With r2SCAN meta-GGA, we obtain for AuSc6Se5 (#12) an elastic constant (C44) of 63.0 GPa, an elastic constant (C55) of 62.7 GPa, an elastic constant (C66) of 48.2 GPa, an elastic constant (C15) of -18.1 GPa, an elastic constant (C25) of 18.8 GPa and an elastic constant (C35) of -0.3 GPa.
Calculations on Fe2AsP3 (#6) with r2SCAN meta-GGA yield an elastic constant (C11) of 413 GPa, an elastic constant (C12) of 115 GPa, an elastic constant (C13) of 78.8 GPa, an elastic constant (C22) of 307 GPa, an elastic constant (C23) of 31.6 GPa and an elastic constant (C33) of 448 GPa.